We ran r²SCAN+rVV10 shifted to the HSE06 gap on triclinic Nb5Ba6S17 [P1, #1] and found that its refractive index at long wavelengths is 3.53, its electronic permittivity is 12.5, its refractive index at 589 nm is 3.33, its birefringence at long wavelengths is 1.132, its birefringence at 589 nm is 0.965 and its onset of direct absorption at 1 per μm is 0.63 eV.

We ran r²SCAN+rVV10 shifted to the HSE06 gap on rhombohedral Cs2HfB2O6 [R-3m, #166] and found that its refractive index at long wavelengths is 1.75, its electronic permittivity is 3.07, its refractive index at 589 nm is 1.77, its birefringence at long wavelengths is 0.076, its birefringence at 589 nm is 0.080 and its Abbe number is 57.

We ran r²SCAN shifted to the HSE06 gap on orthorhombic MgAgNaF4 [Imma, #74] and found that its refractive index at long wavelengths is 1.46, its electronic permittivity is 2.12, its refractive index at 589 nm is 1.47, its birefringence at long wavelengths is 0.012, its birefringence at 589 nm is 0.013 and its Abbe number is 57.

We ran r²SCAN+rVV10 shifted to the HSE06 gap on monoclinic Th2TlRb3S6 [C2/m, #12] and found that its refractive index at long wavelengths is 2.23, its electronic permittivity is 4.99, its refractive index at 589 nm is 2.37, its birefringence at long wavelengths is 0.172, its birefringence at 589 nm is 0.241 and its onset of direct absorption at 1 per μm is 3.00 eV.

We ran r²SCAN shifted to the HSE06 gap on monoclinic NbLaBa2O6 [P21/c, #14] and found that its refractive index at long wavelengths is 2.06, its electronic permittivity is 4.24, its refractive index at 589 nm is 2.11, its birefringence at long wavelengths is 0.018, its birefringence at 589 nm is 0.020 and its Abbe number is 31.

We ran r²SCAN+rVV10 shifted to the HSE06 gap on monoclinic HfK2Br4Cl2 [C2/m, #12] and found that its refractive index at long wavelengths is 1.84, its electronic permittivity is 3.39, its refractive index at 589 nm is 1.89, its birefringence at long wavelengths is 0.045, its birefringence at 589 nm is 0.055 and its Abbe number is 24.

We ran r²SCAN+rVV10 shifted to the HSE06 gap on Tl2CeAg2S4 [C2/m] and found that its refractive index at long wavelengths is 2.82, its electronic permittivity is 7.97, its refractive index at 589 nm is 3.34, its birefringence at long wavelengths is 0.142, its birefringence at 589 nm is 0.350 and its onset of direct absorption at 1 per μm is 1.92 eV.

We ran r²SCAN shifted to the HSE06 gap on LuOF [P21/c] and found that its refractive index at long wavelengths is 1.77, its electronic permittivity is 3.12, its refractive index at 589 nm is 1.78, its birefringence at long wavelengths is 0.063, its birefringence at 589 nm is 0.067 and its Abbe number is 64.

When YMn2O5 [Pbam] is calculated with r²SCAN+U shifted to the HSE06 gap, the refractive index at long wavelengths is 2.25, the electronic permittivity is 5.08, the refractive index at 589 nm is 2.35, the birefringence at long wavelengths is 0.169, the birefringence at 589 nm is 0.183 and the Abbe number is 17.

We ran r²SCAN shifted to the HSE06 gap on AgTeF5 [C2/c] and found that its refractive index at long wavelengths is 1.82, its electronic permittivity is 3.31, its refractive index at 589 nm is 2.01, its birefringence at long wavelengths is 0.286, its birefringence at 589 nm is 0.649 and its onset of direct absorption at 1 per μm is 2.41 eV.

When Na5LiFe2(CO3)2(PO4)2 [Pm] is calculated with r²SCAN+U shifted to the HSE06 gap, the refractive index at long wavelengths is 1.60, the electronic permittivity is 2.57, the refractive index at 589 nm is 1.62, the birefringence at long wavelengths is 0.078, the birefringence at 589 nm is 0.083 and the Abbe number is 55.

We ran r²SCAN+rVV10 shifted to the HSE06 gap on monoclinic C4H8Cl2CuN2O4 [C2/c, #15] and found that its refractive index at long wavelengths is 1.80, its electronic permittivity is 3.25, its refractive index at 589 nm is 1.87, its birefringence at long wavelengths is 0.425, its birefringence at 589 nm is 0.510 and its Abbe number is 15.